First-principles data

Compound, Symmetry, Case, Functional, Result
ZrNbMo14, Cmmm, -, r2SCAN meta-GGA, NN Mo–Mo separation 2.68 Å; minimum Nb–Mo interatomic distance 2.75 Å; minimum Zr–Mo interatomic distance 2.75 Å
rhombohedral V7Co6, R-3m, -, r2SCAN meta-GGA, largest atomic magnetic moment 0.93 μ_B; magnetization 0.00 T; absolute spin polarisation at the Fermi level 0.00 %; ferromagnetic stabilization energy relative to the lowest competing magnetic order -9 meV per magnetic atom
tetragonal RbTlCaBr4, I4mm, -, r²SCAN+rVV10, centre of gravity of the occupied Br 4p states with respect to the top of the valence band -1.01 eV
monoclinic Na2Sn(C2O4)2, C2/c, -, r2SCAN meta-GGA, ΔE_f -1.46 eV/atom
Ga3AlP4, Pmm2, -, r2SCAN meta-GGA, mass density 3.675 g/cm^3; average nearest-neighbor distance ⟨d_NN⟩ 2.362 Å; unit-cell parameter a 3.861 Å; lattice parameter b 7.721 Å; unit cell dimension c 5.458 Å; mean bond length at the P site for 4-fold coordination 2.364 Å
monoclinic Ag2AuAlF6, C2/m, at 300 K, r2SCAN meta-GGA, cutoff frequency for 50% of the phonon heat transport 40 1/cm; cutoff frequency for 90% of the phonon heat transport 213 1/cm
tetragonal Co4AgGa5, P4/mmm, -, r2SCAN meta-GGA, C_abs/V of a small sphere in water (400–700 nm) 17 μm²/μm³; C_abs/V of a small sphere in water (700–1350 nm) 6.5 μm²/μm³
PtTeSe/Mo0.75W0.25S2 bilayer, -, -, r²SCAN+rVV10 with HSE06 band edges, conduction band offset (PtTeSe relative to Mo0.75W0.25S2) -0.422 eV
hexagonal V2AlC (0001) on hexagonal Cr2AlC (0001), -, -, r²SCAN+rVV10, ideal work of separation (W_sep) 6.91 J/m²; smallest cross-interface atomic separation 2.66 Å; ΔΦ (V2AlC relative to Cr2AlC) 0.267 eV
orthorhombic Cu3WO5, Pma2, -, r²SCAN+U, V/N 13.7 Å³ per atom
hexagonal Ca2Co12As7, P-6, -, r2SCAN meta-GGA, K_0 145 GPa
monoclinic NaNd2RuO6, P21/c, -, r2SCAN meta-GGA, paramagnetic Curie temperature θ_p with 4f moments omitted -59 K